First-principles data

r2SCAN + SOC predicts that trigonal Pd3P2Se6S2 (P-3m1, No. 164) (remark: The undoped crystal's own electrons and holes change the coefficient by 10 μV/K or more up to 10¹⁸ per cm³ at 900 K, and the second set's often at heavier doping and lower temperature too. Those values hang on the gap, and on giving electrons and holes the same relaxation time. r2SCAN usually makes a gap too narrow. HSE06 gives these bands a gap of 2.07 eV) has a Seebeck coefficient at zero doping and 900 K with 1/τ(E) ∝ DOS(E) of -706 uV/K. HSE06 + SOC predicts that rhombohedral ordered Cd0.8Zn0.2Se (R3m, No. 160) has a Seebeck coefficient at zero doping and 900 K with 1/τ(E) ∝ DOS(E) of -812 uV/K. r2SCAN + SOC gives Ba2ZnSb2 (Ibam) (remark: The undoped crystal's own electrons and holes change the coefficient by 10 μV/K or more up to 10¹⁹ per cm³ at 600 K and up to 10¹⁹ at 900 K, and the second set's often at heavier doping and lower temperature too. Those values hang on the gap, and on giving electrons and holes the same relaxation time. r2SCAN usually makes a gap too narrow. HSE06 gives these bands a gap of 0.58 eV) a Seebeck coefficient at zero doping and 300 K with 1/τ(E) ∝ DOS(E) of 390 uV/K, a Seebeck coefficient at zero doping and 600 K with 1/τ(E) ∝ DOS(E) of 181 uV/K and a Seebeck coefficient at zero doping and 900 K with 1/τ(E) ∝ DOS(E) of 97 uV/K. r2SCAN + SOC gives hexagonal ordered WSe0.5S1.5 (P-6m2, No. 187) (remark: The undoped crystal's own electrons and holes change the coefficient by 10 μV/K or more up to 10¹⁸ per cm³ at 900 K, and the second set's often at heavier doping and lower temperature too. Those values hang on the gap, and on giving electrons and holes the same relaxation time. r2SCAN usually makes a gap too narrow. HSE06 gives these bands a gap of 1.14 eV) a Seebeck coefficient at zero doping and 600 K with 1/τ(E) ∝ DOS(E) of 454 uV/K and a Seebeck coefficient at zero doping and 900 K with 1/τ(E) ∝ DOS(E) of 310 uV/K. r2SCAN + SOC gives Cu2GeO3 (Imm2) (remark: The undoped crystal's own electrons and holes change the coefficient by 10 μV/K or more up to 10²⁰ per cm³ at 300 K, up to 10²¹ at 600 K and up to 10²¹ at 900 K, and the second set's often at heavier doping and lower temperature too. Those values, of which some even have their sign reversed, hang on the gap, and on giving electrons and holes the same relaxation time. r2SCAN can close a real gap. HSE06 gives these bands a gap of 1.30 eV) a Seebeck coefficient at zero doping and 300 K with 1/τ(E) ∝ DOS(E) of -77 uV/K, a Seebeck coefficient at zero doping and 600 K with 1/τ(E) ∝ DOS(E) of -74 uV/K and a Seebeck coefficient at zero doping and 900 K with 1/τ(E) ∝ DOS(E) of -71 uV/K. HSE06 + SOC gives orthorhombic Ba2LiSi3 (Fddd, No. 70) a Seebeck coefficient at zero doping and 300 K with 1/τ(E) ∝ DOS(E) of -384 uV/K and a Seebeck coefficient at zero doping and 600 K with 1/τ(E) ∝ DOS(E) of -69 uV/K. r2SCAN + SOC predicts that cubic bismuth platinate (Bi2Pt2O7) (Fd-3m, No. 227) (remark: The undoped crystal's own electrons and holes change the coefficient by 10 μV/K or more up to 10¹⁸ per cm³ at 600 K and up to 10¹⁹ at 900 K, and the second set's often at heavier doping and lower temperature too. Those values hang on the gap, and on giving electrons and holes the same relaxation time. r2SCAN usually makes a gap too narrow. HSE06 gives these bands a gap of 1.83 eV) has a Seebeck coefficient at zero doping and 600 K with 1/τ(E) ∝ DOS(E) of 628 uV/K and a Seebeck coefficient at zero doping and 900 K with 1/τ(E) ∝ DOS(E) of 418 uV/K. HSE06 + SOC gives orthorhombic Ag2BaGeSe4 (I222, No. 23) a Seebeck coefficient at zero doping and 600 K with 1/τ(E) ∝ DOS(E) of 194 uV/K and a Seebeck coefficient at zero doping and 900 K with 1/τ(E) ∝ DOS(E) of 155 uV/K. r2SCAN + SOC predicts that triclinic InPSe3S (P1, No. 1) has a Seebeck coefficient at zero doping and 900 K with 1/τ(E) ∝ DOS(E) of -526 uV/K. HSE06 + SOC predicts that ScNbS4 (C2/m) has a Seebeck coefficient at zero doping and 300 K with 1/τ(E) ∝ DOS(E) of -436 uV/K, a Seebeck coefficient at zero doping and 600 K with 1/τ(E) ∝ DOS(E) of -190 uV/K and a Seebeck coefficient at zero doping and 900 K with 1/τ(E) ∝ DOS(E) of -112 uV/K. r2SCAN + SOC gives Sc2ZnSe4 spinel (remark: The undoped crystal's own electrons and holes change the coefficient by 10 μV/K or more up to 10¹⁸ per cm³ at 600 K and up to 10¹⁹ at 900 K, and the second set's often at heavier doping and lower temperature too. Those values, of which some even have their sign reversed, hang on the gap, and on giving electrons and holes the same relaxation time. r2SCAN usually makes a gap too narrow. HSE06 gives these bands a gap of 0.85 eV) a Seebeck coefficient at zero doping and 300 K with 1/τ(E) ∝ DOS(E) of -603 uV/K, a Seebeck coefficient at zero doping and 600 K with 1/τ(E) ∝ DOS(E) of -324 uV/K and a Seebeck coefficient at zero doping and 900 K with 1/τ(E) ∝ DOS(E) of -230 uV/K. HSE06 + SOC predicts that chalcopyrite BeSiAs2 has a Seebeck coefficient at zero doping and 900 K with 1/τ(E) ∝ DOS(E) of 122 uV/K. r2SCAN + SOC predicts that orthorhombic RhAgGeS4 (Imma, No. 74) (remark: The undoped crystal's own electrons and holes change the coefficient by 10 μV/K or more up to 10¹⁹ per cm³ at 900 K, and the second set's often at heavier doping and lower temperature too. Those values hang on the gap, and on giving electrons and holes the same relaxation time. r2SCAN usually makes a gap too narrow. HSE06 gives these bands a gap of 1.52 eV) has a Seebeck coefficient at zero doping and 600 K with 1/τ(E) ∝ DOS(E) of -685 uV/K and a Seebeck coefficient at zero doping and 900 K with 1/τ(E) ∝ DOS(E) of -488 uV/K. r2SCAN + SOC gives monoclinic AuNaSe2 (P2_1/c, No. 14) (remark: The undoped crystal's own electrons and holes change the coefficient by 10 μV/K or more up to 10¹⁹ per cm³ at 900 K, and the second set's often at heavier doping and lower temperature too. Those values hang on the gap, and on giving electrons and holes the same relaxation time. r2SCAN usually makes a gap too narrow. HSE06 gives these bands a gap of 1.56 eV) a Seebeck coefficient at zero doping and 600 K with 1/τ(E) ∝ DOS(E) of -275 uV/K and a Seebeck coefficient at zero doping and 900 K with 1/τ(E) ∝ DOS(E) of -317 uV/K. HSE06 + SOC predicts that orthorhombic LaAsTe (Pnma, No. 62) has a Seebeck coefficient at zero doping and 300 K with 1/τ(E) ∝ DOS(E) of -551 uV/K, a Seebeck coefficient at zero doping and 600 K with 1/τ(E) ∝ DOS(E) of -271 uV/K and a Seebeck coefficient at zero doping and 900 K with 1/τ(E) ∝ DOS(E) of -157 uV/K. HSE06 + SOC predicts that rhombohedral InBi3Te6 (R3m, No. 160) has a Seebeck coefficient at zero doping and 300 K with 1/τ(E) ∝ DOS(E) of -115 uV/K, a Seebeck coefficient at zero doping and 600 K with 1/τ(E) ∝ DOS(E) of -87 uV/K and a Seebeck coefficient at zero doping and 900 K with 1/τ(E) ∝ DOS(E) of -68 uV/K. HSE06 + SOC gives tetragonal niobium phosphide (NbP) (I4_1md, No. 109) a Seebeck coefficient at zero doping and 300 K with 1/τ(E) ∝ DOS(E) of 18 uV/K, a Seebeck coefficient at zero doping and 600 K with 1/τ(E) ∝ DOS(E) of 16 uV/K and a Seebeck coefficient at zero doping and 900 K with 1/τ(E) ∝ DOS(E) of 14 uV/K. r2SCAN + SOC predicts that tetragonal Ti3PtSr4O12 (P4/m, No. 83) (remark: The undoped crystal's own electrons and holes change the coefficient by 10 μV/K or more up to 10¹⁸ per cm³ at 900 K, and the second set's often at heavier doping and lower temperature too. Those values hang on the gap, and on giving electrons and holes the same relaxation time. r2SCAN usually makes a gap too narrow. HSE06 gives these bands a gap of 2.66 eV) has a Seebeck coefficient at zero doping and 900 K with 1/τ(E) ∝ DOS(E) of -824 uV/K. HSE06 + SOC predicts that trigonal Zn2CaSb2 (P-3m1, No. 164) has a Seebeck coefficient at zero doping and 600 K with 1/τ(E) ∝ DOS(E) of 68 uV/K and a Seebeck coefficient at zero doping and 900 K with 1/τ(E) ∝ DOS(E) of 64 uV/K. HSE06 + SOC gives orthorhombic CdNaAs (Pnma, No. 62) a Seebeck coefficient at zero doping and 300 K with 1/τ(E) ∝ DOS(E) of -207 uV/K, a Seebeck coefficient at zero doping and 600 K with 1/τ(E) ∝ DOS(E) of -96 uV/K and a Seebeck coefficient at zero doping and 900 K with 1/τ(E) ∝ DOS(E) of -69 uV/K. r2SCAN + SOC gives orthorhombic ordered W0.5Mo0.5Se2 (Cmm2, No. 35) (remark: The undoped crystal's own electrons and holes change the coefficient by 10 μV/K or more up to 10¹⁸ per cm³ at 900 K, and the second set's often at heavier doping and lower temperature too. Those values hang on the gap, and on giving electrons and holes the same relaxation time. r2SCAN usually makes a gap too narrow. HSE06 gives these bands a gap of 1.43 eV) a Seebeck coefficient at zero doping and 600 K with 1/τ(E) ∝ DOS(E) of 280 uV/K and a Seebeck coefficient at zero doping and 900 K with 1/τ(E) ∝ DOS(E) of 241 uV/K. r2SCAN + SOC gives triclinic ordered CuIn0.5Al0.5SeS (P1, No. 1) (remark: The undoped crystal's own electrons and holes change the coefficient by 10 μV/K or more up to 10¹⁸ per cm³ at 900 K, and the second set's often at heavier doping and lower temperature too. Those values hang on the gap, and on giving electrons and holes the same relaxation time. r2SCAN usually makes a gap too narrow. HSE06 gives these bands a gap of 1.71 eV) a Seebeck coefficient at zero doping and 600 K with 1/τ(E) ∝ DOS(E) of -744 uV/K and a Seebeck coefficient at zero doping and 900 K with 1/τ(E) ∝ DOS(E) of -478 uV/K. r2SCAN + SOC predicts that monoclinic Ag3CsSe2 (C2/m, No. 12) (remark: The undoped crystal's own electrons and holes change the coefficient by 10 μV/K or more up to 10¹⁸ per cm³ at 600 K and up to 10¹⁹ at 900 K, and the second set's often at heavier doping and lower temperature too. Those values, of which some even have their sign reversed, hang on the gap, and on giving electrons and holes the same relaxation time. r2SCAN usually makes a gap too narrow. HSE06 gives these bands a gap of 0.94 eV) has a Seebeck coefficient at zero doping and 300 K with 1/τ(E) ∝ DOS(E) of -813 uV/K, a Seebeck coefficient at zero doping and 600 K with 1/τ(E) ∝ DOS(E) of -408 uV/K and a Seebeck coefficient at zero doping and 900 K with 1/τ(E) ∝ DOS(E) of -273 uV/K. r2SCAN + SOC predicts that orthorhombic Ca3Te2Se (Immm, No. 71) has a Seebeck coefficient at zero doping and 900 K with 1/τ(E) ∝ DOS(E) of 183 uV/K. r2SCAN + SOC gives monoclinic ZrPdSr2O6 (P2_1/c, No. 14) (remark: The undoped crystal's own electrons and holes change the coefficient by 10 μV/K or more up to 10¹⁸ per cm³ at 900 K, and the second set's often at heavier doping and lower temperature too. Those values hang on the gap, and on giving electrons and holes the same relaxation time. r2SCAN usually makes a gap too narrow. HSE06 gives these bands a gap of 2.92 eV) a Seebeck coefficient at zero doping and 900 K with 1/τ(E) ∝ DOS(E) of -928 uV/K. r2SCAN + SOC predicts that monoclinic Sr6Te3SeS2 (C2/m, No. 12) has a Seebeck coefficient at zero doping and 900 K with 1/τ(E) ∝ DOS(E) of -147 uV/K. HSE06 + SOC gives Ag2CuPTe4 (I-4) a Seebeck coefficient at zero doping and 300 K with 1/τ(E) ∝ DOS(E) of 495 uV/K, a Seebeck coefficient at zero doping and 600 K with 1/τ(E) ∝ DOS(E) of 199 uV/K and a Seebeck coefficient at zero doping and 900 K with 1/τ(E) ∝ DOS(E) of 123 uV/K. r2SCAN + SOC gives tetragonal Bi2Ba3O6 (I4/mmm, No. 139) (remark: The undoped crystal's own electrons and holes change the coefficient by 10 μV/K or more up to 10¹⁸ per cm³ at 600 K and up to 10¹⁹ at 900 K, and the second set's often at heavier doping and lower temperature too. Those values hang on the gap, and on giving electrons and holes the same relaxation time. r2SCAN usually makes a gap too narrow. HSE06 gives these bands a gap of 1.00 eV) a Seebeck coefficient at zero doping and 600 K with 1/τ(E) ∝ DOS(E) of 567 uV/K and a Seebeck coefficient at zero doping and 900 K with 1/τ(E) ∝ DOS(E) of 391 uV/K. r2SCAN + SOC gives Sb8Te9 (R-3m) (remark: The undoped crystal's own electrons and holes change the coefficient by 10 μV/K or more up to 10¹⁹ per cm³ at 300 K, up to 10²⁰ at 600 K and up to 10²⁰ at 900 K, and the second set's often at heavier doping and lower temperature too. Those values, of which some even have their sign reversed, hang on the overlap, and on giving electrons and holes the same relaxation time. r2SCAN can close a real gap. HSE06 gives these bands no gap) a Seebeck coefficient at zero doping and 300 K with 1/τ(E) ∝ DOS(E) of 0 uV/K and a Seebeck coefficient at zero doping and 600 K with 1/τ(E) ∝ DOS(E) of -25 uV/K. r2SCAN + SOC gives tetragonal Ag2CaSiTe4 (I-42m, No. 121) a Seebeck coefficient at zero doping and 900 K with 1/τ(E) ∝ DOS(E) of 183 uV/K. HSE06 + SOC gives BiSiTe3 (P-31m) a Seebeck coefficient at zero doping and 300 K with 1/τ(E) ∝ DOS(E) of -468 uV/K, a Seebeck coefficient at zero doping and 600 K with 1/τ(E) ∝ DOS(E) of -283 uV/K and a Seebeck coefficient at zero doping and 900 K with 1/τ(E) ∝ DOS(E) of -199 uV/K. HSE06 + SOC gives AgCuGa2Te2Se2 (C2) a Seebeck coefficient at zero doping and 600 K with 1/τ(E) ∝ DOS(E) of -895 uV/K and a Seebeck coefficient at zero doping and 900 K with 1/τ(E) ∝ DOS(E) of -600 uV/K.